Simulation summary

Task: estimate the MACE-MPA-0 (machine-learned potential) result for Ga4CdP4Se (space group R3m).
Answer: volume per atom 22.4 A^3/atom

Task: estimate the hybrid DFT (HSE06) result for AgP2O6 (space group Cmcm).
Answer: calculated E_g 2.42 eV

Q: What does DFT (r2SCAN) give for In3ZnMg2 (space group Cm)?
A: The principal EFG component V_zz at the Zn site is 2.84 ×10²¹ V/m², the η of the EFG at Zn is 0.33, the magnitude of the Zn quadrupole coupling constant is 8.39 MHz and the highest zero-field quadrupole resonance frequency of the Zn nuclei is 2.46 MHz.

Task: estimate the DFT (r2SCAN) result for Sc4CoNi2 (space group I4/mmm).
Answer: volume per atom 17.0 A^3/atom

Q: What does DFT (r2SCAN) give for Zn5Pt6Ni (space group Immm)?
A: The mean Bader charge on nickel atoms is 0.40 e, the mean Bader charge on platinum atoms is -0.63 e and the mean Bader charge on zinc atoms is 0.67 e.

Q: What does r2SCAN+rVV10 give for BaMg5Sb4 (space group P-3m1)?
A: The principal EFG component V_zz at the Ba site is -3.11 ×10²¹ V/m², the η of the EFG at Ba is 0.00, the magnitude of the Ba quadrupole coupling constant is 17.8 MHz and the highest zero-field quadrupole resonance frequency of the Ba nuclei is 8.88 MHz.

Q: What does hybrid DFT (HSE06) give for GeSi3 (space group P-6m2) (-1% biaxial strain parallel to (0001))?
A: The calculated E_g is 0.94 eV.

Task: estimate the DFT (r2SCAN) result for EuNaAsS4 (space group Ama2).
Answer: mean onsite force constant of the sodium atoms 33 N/m, mean onsite force constant of the europium atoms 69 N/m, mean onsite force constant of the arsenic atoms 299 N/m and mean onsite force constant of the sulfur atoms 108 N/m

Task: estimate the r2SCAN+rVV10 with HSE06 band edges result for Y on Cd's site in zinc-blende CdSe (space group F-43m) (in the growth that favours it most) (remark: further charges may be stable).
Answer: formation energy with the Fermi level at midgap 0.29 eV

Task: estimate the DFT (r2SCAN) result for Sr2YVO6 (space group C2/m).
Answer: mean atoms-in-molecules (AIM) basin volume for Sr 16.4 Å3, mean atoms-in-molecules (AIM) basin volume for Y 11.7 Å3, mean atoms-in-molecules (AIM) basin volume for V 6.1 Å3 and mean atoms-in-molecules (AIM) basin volume for O 13.6 Å3

Q: What does r2SCAN with HSE06 band edges give for interstitial H in Ruddlesden-Popper Sr2HfO4 (space group I4/mmm) (in the growth that favours it most) (remark: The perfect crystal gains by a distortion that a defect or a carrier set off in another calculation, so it is probably unstable at 0 K, and these numbers are for the undistorted form)?
A: The formation energy with the Fermi level at midgap is 0.77 eV.

Q: What does DFT (r2SCAN) give for Ga2Nb4O13 (space group C2/m)?
A: The shear modulus μ is 66 GPa and the Young's modulus E is 178 GPa.

Task: estimate the DFT (r2SCAN) result for V5Se2 (space group I4/mmm) (strained +3% in shear between [100] and [001]).
Answer: calculated E_g 0.00 eV

Q: What does DFT (r2SCAN) give for PdNi3TiZrHfAs4 (space group Pm)?
A: The arsenic 4p occupation number per atom is 3.8 and the As 4p-band center vs. E_F (occupied states) is -4.44 eV.

Q: What does DFT (r2SCAN) give for Pu2C3 (space group I-43d)?
A: The interband imaginary permittivity ε″ at 3 eV is 8.1 and the interband imaginary permittivity ε″ at 5 eV is 7.9.

Q: What does r2SCAN+rVV10 give for a self-localized hole in DyTb2Cs3S6 (space group C2/m)?
A: The E_ST is 0.03 eV, the E_t − E_v is 0.47 eV and the structural distortion energy ΔE_dist is 0.44 eV.